Computed values

Formula; Space group; Method; Vibrational contribution to the entropy at 50 K [J/(mol K)]; Vibrational contribution to the entropy at 100 K [J/(mol K)]; Vibrational contribution to the entropy at 200 K [J/(mol K)]; Vibrational contribution to the entropy at 298 K [J/(mol K)]; Vibrational contribution to the entropy at 600 K [J/(mol K)]; Vibrational contribution to the entropy at 1000 K [J/(mol K)]
ZrPd2O6; P-31m, No. 162; DFT (r2SCAN); 5.4; 28.8; 90.0; 147.6; 279.0; 387.9
Ba2UO10P2; P-1, No. 2; DFT (r2SCAN); 40; 112; 237; 333; 543; 720
InCdSbTe; R3m, No. 160; r2SCAN+rVV10; 38.8; 84.0; 144.8; 183.2; 251.6; 302.4
BaRuTeO6; P312; DFT (r2SCAN); 18.9; 55.8; 126.9; 188.1; 322.2; 431.1
Mg2OS; Pmmn, No. 59; DFT (r2SCAN); 2.4; 15.2; 50.0; 79.6; 142.0; 191.2
LiSr3Be3B3O9F4; R3m, No. 160; DFT (r2SCAN); 25; 99; 253; 384; 690; 954
Co2FeAl; P4/mmm; DFT (r2SCAN); 2.4; 16.8; 57.6; 90.4; 155.2; 205.2
CuHfSiAs; P4/nmm, No. 129; DFT (r2SCAN); 10.0; 38.0; 88.4; 123.6; 190.8; 240.8